Simulation summary

r2SCAN gives Sc2WRh5B2 (P4/mbm) a plasma frequency ω_p of 3.96 eV, an RMS Fermi velocity of 3.73 ×10⁵ m/s, an electrical resistivity times electron MFP of 12.4 ×10⁻¹⁶ Ω m², a plasma frequency along the direction where it is lowest of 2.20 eV, a maximum plasma frequency of 6.12 eV and a product of resistivity and electron mean free path along the most favourable axis of 5.49 ×10⁻¹⁶ Ω m².
r2SCAN gives Sb2SiV4 (I4/mcm) a plasma frequency ω_p of 1.87 eV, an RMS Fermi velocity of 1.90 ×10⁵ m/s, an electrical resistivity times electron MFP of 28.9 ×10⁻¹⁶ Ω m², a plasma frequency along the direction where it is lowest of 1.59 eV, a maximum plasma frequency of 2.32 eV and a product of resistivity and electron mean free path along the most favourable axis of 17.9 ×10⁻¹⁶ Ω m².
r2SCAN gives Ag3La3Y2 (Immm) a plasma frequency ω_p of 3.23 eV, an RMS Fermi velocity of 3.38 ×10⁵ m/s, an electrical resistivity times electron MFP of 17.4 ×10⁻¹⁶ Ω m², a plasma frequency along the direction where it is lowest of 2.35 eV, a maximum plasma frequency of 3.81 eV and a product of resistivity and electron mean free path along the most favourable axis of 12.5 ×10⁻¹⁶ Ω m².
r2SCAN gives InTi3Zn2 (P4/mmm) a plasma frequency ω_p of 3.73 eV, an RMS Fermi velocity of 4.61 ×10⁵ m/s, an electrical resistivity times electron MFP of 17.4 ×10⁻¹⁶ Ω m², a plasma frequency along the direction where it is lowest of 2.24 eV, a maximum plasma frequency of 4.29 eV and a product of resistivity and electron mean free path along the most favourable axis of 13.4 ×10⁻¹⁶ Ω m².
r2SCAN gives Ga4La3Pd4 (Immm) a plasma frequency ω_p of 3.62 eV, an RMS Fermi velocity of 4.10 ×10⁵ m/s, an electrical resistivity times electron MFP of 16.2 ×10⁻¹⁶ Ω m², a plasma frequency along the direction where it is lowest of 2.45 eV, a maximum plasma frequency of 4.43 eV and a product of resistivity and electron mean free path along the most favourable axis of 10.8 ×10⁻¹⁶ Ω m².
r2SCAN gives Ga3GeLa2Rh4 (P-4m2) a plasma frequency ω_p of 3.54 eV, an RMS Fermi velocity of 4.08 ×10⁵ m/s, an electrical resistivity times electron MFP of 17.5 ×10⁻¹⁶ Ω m², a plasma frequency along the direction where it is lowest of 2.33 eV, a maximum plasma frequency of 4.01 eV and a product of resistivity and electron mean free path along the most favourable axis of 13.9 ×10⁻¹⁶ Ω m².
r2SCAN gives Ba3Si2Zn4 (C2/m) a plasma frequency ω_p of 2.67 eV, an RMS Fermi velocity of 3.90 ×10⁵ m/s, an electrical resistivity times electron MFP of 31.2 ×10⁻¹⁶ Ω m², a plasma frequency along the direction where it is lowest of 1.44 eV, a maximum plasma frequency of 3.36 eV and a product of resistivity and electron mean free path along the most favourable axis of 22.8 ×10⁻¹⁶ Ω m².
r2SCAN predicts that Ga9Ir2La3 (Immm) has a plasma frequency ω_p of 2.63 eV, an RMS Fermi velocity of 3.48 ×10⁵ m/s, an electrical resistivity times electron MFP of 28.0 ×10⁻¹⁶ Ω m², a plasma frequency along the direction where it is lowest of 2.12 eV, a maximum plasma frequency of 3.16 eV and a product of resistivity and electron mean free path along the most favourable axis of 22.0 ×10⁻¹⁶ Ω m².
r2SCAN gives CuGa2PdSr (I-4m2) a plasma frequency ω_p of 5.36 eV, an RMS Fermi velocity of 7.47 ×10⁵ m/s, an electrical resistivity times electron MFP of 13.3 ×10⁻¹⁶ Ω m², a plasma frequency along the direction where it is lowest of 4.99 eV, a maximum plasma frequency of 5.53 eV and a product of resistivity and electron mean free path along the most favourable axis of 11.8 ×10⁻¹⁶ Ω m².
r2SCAN predicts that AgSi2Sr3 (Pnma) has a plasma frequency ω_p of 1.82 eV, an RMS Fermi velocity of 2.33 ×10⁵ m/s, an electrical resistivity times electron MFP of 38.5 ×10⁻¹⁶ Ω m², a plasma frequency along the direction where it is lowest of 0.90 eV, a maximum plasma frequency of 2.88 eV and a product of resistivity and electron mean free path along the most favourable axis of 17.3 ×10⁻¹⁶ Ω m².
r2SCAN gives MgNSc3 (Cm) a plasma frequency ω_p of 1.85 eV, an RMS Fermi velocity of 1.99 ×10⁵ m/s, an electrical resistivity times electron MFP of 31.2 ×10⁻¹⁶ Ω m², a plasma frequency along the direction where it is lowest of 0.83 eV, a maximum plasma frequency of 2.55 eV and a product of resistivity and electron mean free path along the most favourable axis of 17.4 ×10⁻¹⁶ Ω m².
r2SCAN predicts that HfSnV (P4/nmm) has a plasma frequency ω_p of 2.95 eV, an RMS Fermi velocity of 3.70 ×10⁵ m/s, an electrical resistivity times electron MFP of 22.1 ×10⁻¹⁶ Ω m², a plasma frequency along the direction where it is lowest of 1.89 eV, a maximum plasma frequency of 3.36 eV and a product of resistivity and electron mean free path along the most favourable axis of 17.2 ×10⁻¹⁶ Ω m².